Calculations on Ti2IrAu (P4/mmm, tetragonal) with r2SCAN yield an ε_2^inter(0.5 eV) of 80, an ε_2^inter(0.75 eV) of 51, an ε_2^inter(1 eV) of 32, an ε_2^inter(1.25 eV) of 28, an ε_2^inter(1.5 eV) of 24 and an ε_2^inter(2 eV) of 19.
With r²SCAN+rVV10, we obtain for Cs2AgU2S6 (C2/m, monoclinic) an electron band mass of 5.70 m_0.
Calculations on LuFe2CrO6 (R3, rhombohedral) with r²SCAN+U yield a magnetization M of 0.30 μB per atom.
Calculations on an Ag (001) coating on ZrO2 (111) (baddeleyite type) with r²SCAN+rVV10 yield an interfacial separation of 2.04 angstrom.